Compound	Space group	Method	Remark	Result
La5PS4	I4/mmm, No. 139	r2SCAN+rVV10	-	energy above hull 10 meV/atom; cohesive energy 6.06 eV/atom; states at Fermi level 0.46 per eV per atom; unenhanced Sommerfeld coefficient 10.8 mJ/(mol K²); density 5.51 g/cm³
Ca2Mg(CO3)3	P31c, No. 159	DFT-r2SCAN	-	vibrational entropy (50 K) 15 J/(mol K); vibrational entropy (100 K) 61 J/(mol K); vibrational entropy (200 K) 164 J/(mol K); vibrational entropy (298 K) 248 J/(mol K); vibrational entropy (600 K) 438 J/(mol K); vibrational entropy (1000 K) 606 J/(mol K)
BaAs2	Pc	a learned potential, harmonic, on a structure that the potential relaxed and DFT didn't	-	ratio of the lowest phonon gap's upper edge to its lower (1 if there is no gap) by a learned potential 1.24; zero-point energy by a learned potential 22.4 meV per atom; vibrational entropy at 298 K by a learned potential 127.8 J/(mol K)
melt-quenched amorphous Ta23Si6.5O70.5	-	r2SCAN+rVV10	a learned potential made the glass	vibrational entropy at 300 K 2.31 k_B per atom; zero-point energy 78.2 meV/atom
FeNb2Se6	C2/m	r2SCAN+rVV10	-	energy above hull 39 meV/atom; cohesive energy 4.60 eV/atom; states at Fermi level 0.16 per eV per atom; unenhanced Sommerfeld coefficient 3.42 mJ/(mol K²); density 6.01 g/cm³
B2 ScAg	-	PET-OMAD-S (machine-learned potential)	-	mean linear thermal expansion coefficient at 300 K 15.49 10⁻⁶/K; mean Grüneisen parameter at 300 K 1.925; heat capacity at constant pressure at 300 K 49.32 J/(mol K); entropy at 298.15 K 80.12 J/(mol K)
NbGa2O4	Imma, No. 74	PBEsol+DMFT	-	electronic heat capacity coefficient γ 47.964 mJ/(mol K²)
LaCuO3	R-3c	PBEsol+DMFT	-	electronic heat capacity coefficient γ 3.700 mJ/(mol K²)
G-phase Ti6Ni16Si7	-	DFT-r2SCAN	-	energy above hull 0.0 meV/atom; cohesive energy 5.39 eV/atom; states at Fermi level 0.58 per eV per atom; unenhanced Sommerfeld coefficient 39.7 mJ/(mol K²); density 6.94 g/cm³
Ba2PdCuN	P4/mmm, No. 123	DFT-r2SCAN	-	energy above hull 88 meV/atom; cohesive energy 3.81 eV/atom; states at Fermi level 0.18 per eV per atom; unenhanced Sommerfeld coefficient 2.10 mJ/(mol K²); density 6.46 g/cm³
Ba2AgSi	Amm2, No. 38	DFT-r2SCAN	-	energy above hull 80 meV/atom; cohesive energy 3.24 eV/atom; states at Fermi level 0.60 per eV per atom; unenhanced Sommerfeld coefficient 5.72 mJ/(mol K²); density 4.99 g/cm³
Sr2CoIn3	P6_3/mmc, No. 194	DFT-r2SCAN	-	energy above hull 213 meV/atom; cohesive energy 2.87 eV/atom; states at Fermi level 0.52 per eV per atom; unenhanced Sommerfeld coefficient 7.32 mJ/(mol K²); density 6.10 g/cm³
CdV2(P2O7)2	P-1, No. 2	r2SCAN+U	-	vibrational entropy (50 K) 25 J/(mol K); vibrational entropy (100 K) 88 J/(mol K); vibrational entropy (200 K) 223 J/(mol K); vibrational entropy (298 K) 340 J/(mol K); vibrational entropy (600 K) 617 J/(mol K); vibrational entropy (1000 K) 859 J/(mol K)
W2Rh9Cu	P4/mmm, No. 123	DFT-r2SCAN	-	energy above hull 12 meV/atom; cohesive energy 5.92 eV/atom; states at Fermi level 0.60 per eV per atom; unenhanced Sommerfeld coefficient 17.0 mJ/(mol K²); density 13.56 g/cm³; formation energy with spin-orbit coupling -0.179 eV/atom
CdInPd3Si	R3m, No. 160	PBEsol+DMFT	-	electronic heat capacity coefficient γ 6.342 mJ/(mol K²)
Ti3SnC	Cmcm, No. 63	DFT-r2SCAN	-	energy above hull 0.0 meV/atom; cohesive energy 5.69 eV/atom; states at Fermi level 0.54 per eV per atom; unenhanced Sommerfeld coefficient 6.35 mJ/(mol K²); density 5.91 g/cm³; formation energy with spin-orbit coupling -0.709 eV/atom